Compound  Symmetry  Case  Functional  Remark  Result  experimental value
Br$_{11}$CsNb$_{4}$  Pmma  S-on-Br substitution, Wyckoff site 4j, x = 0.09, y = 0.5, z = 0.22, optimal growth conditions for forming the defect  r2SCAN+rVV10 with HSE06 band edges  -  formation energy (E$_{F}$ = E$_{g}$/2) 0.55 eV  -
a-O-Ta (28.6 at.% Ta, balance O)  -  Sb-on-Ta substitution, site average  HSE06  this method failed its lab check; a learned potential made the glass  effective Hubbard U in charge state -1 -1.28 eV  -
Ca$_{4}$O$_{10}$Sn$_{3}$  I4/mmm  -  mBEEF  -  hole effective mass m$_{h}$* harmonically averaged over directions 1.297 m0  -
MoSc$_{2}$  C2/m  -  r²SCAN  -  elastic stiffness C46 -7.9 GPa  -
a-Ge$_{0.47}$Te$_{0.31}$Ag$_{0.17}$Se$_{0.05}$  -  -  r2SCAN+rVV10  a learned potential made the glass  constant-volume specific heat (harmonic approximation, 100 K) 0.198 J g⁻¹ K⁻¹; constant-volume specific heat (harmonic approximation, 150 K) 0.228 J g⁻¹ K⁻¹; constant-volume specific heat (harmonic approximation, 200 K) 0.240 J g⁻¹ K⁻¹; constant-volume specific heat (harmonic approximation, 250 K) 0.247 J g⁻¹ K⁻¹; constant-volume specific heat (harmonic approximation, 300 K) 0.251 J g⁻¹ K⁻¹; constant-volume specific heat (harmonic approximation, 400 K) 0.255 J g⁻¹ K⁻¹  -
MnI2Br5  I4  -  r2SCAN+rVV10  -  calculated E$_{g}$ 0.00 eV  -
2D heterostructure BiOCl/BiTeI  -  -  HSE06 with r2SCAN's spin-orbit shift  -  calculated band gap of BiOCl 3.51 eV  -
Lu$_{2}$O$_{3}$(100) with a monoclinic HfZrO$_{4}$(001) [ferroelectric hafnia (100)] overlayer  -  -  r2SCAN+rVV10  -  work of separation (WoS) 2.08 J/m²; closest atomic contact across the interface 2.08 Å; interface dipole 0.17 eV  -
Mo$_{0.762}$V$_{0.238}$Si$_{2}$  P6$_{2}$22  random solid solution  r²SCAN  -  mean first-shell distance R for Mo–Si pairs 2.61 Å; mean first-shell distance R for V–Si pairs 2.58 Å  -
Al$_{2}$Sc$_{2}$Zn$_{15}$  R$\bar{3}$m  -  r²SCAN  -  zz component of the Sc electric-field-gradient tensor in its principal axis system 0.53 ×10²¹ V/m²; η of the EFG at Sc 0.00; Sc quadrupolar coupling constant C$_{Q}$ (absolute value) 2.81 MHz; highest ν$_{NQR}$(Sc) 0.603 MHz; zz component of the Al electric-field-gradient tensor in its principal axis system -2.01 ×10²¹ V/m²; η of the EFG at Al 0.00  -
B$_{2}$K$_{3}$O$_{12}$Ta$_{3}$  P$\bar{6}$2m  -  HSE06  -  calculated direct gap E$_{g}$^dir 4.39 eV; calculated energy gap including spin-orbit interaction 4.21 eV  band gap 4.1 eV (powder, solid-state synthesis, later study), band gap 4.0 eV (powder, polymerisable complex gel synthesis)
Co$_{4}$Ge$_{2}$Nb$_{3}$Si$_{2}$  Immm  -  PBEsol  without LO-TO splitting  highest-frequency Γ mode without LO–TO splitting 455 cm^-1  -
HfN$_{2}$Nb  Pmma  -  PBEsol+DMFT  -  highest long-lived on-site d-electron moment in the paramagnetic (PM) phase 0.124 Bohr magnetons; largest unscreened (instantaneous) d-shell local moment 1.583 Bohr magnetons; QP mass enhancement 1.084  -
CaIr2Al9  P6/mmm  -  r²SCAN  -  perceptual lightness L* 81; a* coordinate in CIELAB color space -4; CIELAB b* -4; chroma (C*$_{ab}$) 6  -
In$_{5}$MgSn$_{4}$  P4/mmm  -  r²SCAN  -  5p-projected electron count per Sn site in the occupied bands 2.4; occupied Sn 5p band centre relative to E$_{F}$ -3.07 eV  -
P63/m LaBr3(10-10) on F-43m InP(110)  -  -  r2SCAN+rVV10  -  work of separation (WoS) 0.233 J/m²; closest atomic contact across the interface 2.78 Å; interface dipole 0.0569 eV  -
PdCu2Au2Zn2  C2/m  -  r²SCAN  -  Pd 4d contribution to N(E$_{F}$) in states per eV per Pd atom 0.18; Cu 3d contribution to N(E$_{F}$) in states per eV per Cu atom 0.095; Au 5d contribution to N(E$_{F}$) in states per eV per Au atom 0.079; Zn 3d contribution to N(E$_{F}$) in states per eV per Zn atom 0.007  -
CaO$_{3}$Zr  Pbam  -  r²SCAN  -  elastic stiffness C44 76.6 GPa; elastic stiffness C55 83.9 GPa; elastic stiffness C66 92.4 GPa  -
GaMoO$_{8}$Sr$_{4}$  Cmmm  -  r2SCAN+U  -  conduction-band effective mass along a 0.91 m0; effective electron mass in the c direction 2.2 m0  -
Zr$_{0.63}$Co$_{0.22}$Ni$_{0.15}$ amorphous alloy  -  -  r²SCAN  a learned potential made the glass  mass density (ρ) 7.228 g cm⁻³; average CN 12.25; avg. bond length 2.966 Å; E$_{form}$ -0.131 eV per atom  -
C$_{6}$H$_{6}$CdN$_{4}$O$_{4}$  P$\bar{1}$  mobile electrons  HSE06 with spin–orbit coupling  The electrons are so heavy that they may hop rather than move in bands, which the calculation assumes  thermopower at 300 K for a doping level of 1e+18 cm⁻³ -700 μV K⁻¹; thermopower at 300 K for a doping level of 1e+19 cm⁻³ -502 μV K⁻¹; thermopower at 300 K for a doping level of 1e+20 cm⁻³ -303 μV K⁻¹; thermopower at 300 K for a doping level of 1e+21 cm⁻³ -100 μV K⁻¹  -
Na3AlF6  P21/c  -  HSE06  -  electronic contribution to the dielectric constant 1.81; optical index n 1.34; linear birefringence 0.001; R (below E$_{g}$) 0.022; high-frequency polarizability α$_{∞}$ 5.84 Å³ per formula unit  refractive index 1.35 (at 5000 nm), size of the birefringence 0.001 (cryolite, single crystal, at 589 nm)
Ga$_{2}$O$_{7}$Sb$_{2}$Sr  R32  mobile electrons  HSE06 with spin–orbit coupling  -  thermopower at 900 K for a doping level of 1e+18 cm⁻³ -702 μV K⁻¹; thermopower at 900 K for a doping level of 1e+19 cm⁻³ -504 μV K⁻¹; thermopower at 900 K for a doping level of 1e+20 cm⁻³ -305 μV K⁻¹; thermopower at 900 K for a doping level of 1e+21 cm⁻³ -110 μV K⁻¹  -
U2Pt3Al  C2/m  (10-1) surface  r²SCAN  -  workfunction 3.44 eV  -